Calculations on Sn4Ca3SrO12 in Pm, no. 6 with HSE06 yield a net magnetic moment of 0.00 μB/formula unit. With HSE06, we obtain for K2PtAs2 in Cmcm a net magnetic moment of 0.00 μB/formula unit. With r²SCAN, we obtain for Mo2W2TiC5 in P3m1, no. 156 (remark: another spin order may be lower) a net magnetic moment of 0.62 μB/formula unit. With r²SCAN, we obtain for NiZnGa2 in P42/mnm a net magnetic moment of 0.00 μB/formula unit. Calculations on Mn4SeTe3 in P-6m2, no. 187 with r²SCAN (remark: not the ground state) yield a net magnetic moment of 16.92 μB/formula unit. With r²SCAN+rVV10, we obtain for UK2Sb2Se6 in C2/m, no. 12 a net magnetic moment of 0.00 μB/formula unit. With r²SCAN+rVV10, we obtain for Sn4Se3S5 in R3m, no. 160 a net magnetic moment of 0.00 μB/formula unit. With r²SCAN, we obtain for CdNi2MnSb2 in I-42d, no. 122 a net magnetic moment of 4.11 μB/formula unit. With r²SCAN+rVV10, we obtain for ZrNa4Te4 in Pnma, no. 62 a net magnetic moment of 0.00 μB/formula unit. With PBEsol+U, we obtain for rutile vanadium(IV) oxide a net magnetic moment of 1.00 μB/formula unit. With r²SCAN, we obtain for Cu49Ni2Ge6 in R-3, no. 148 a net magnetic moment of 0.00 μB/formula unit. With LDA, we obtain for Ga3Ti4Y4Ge in I4mm, no. 107 (remark: doubtful) a net magnetic moment of 0.00 μB/formula unit.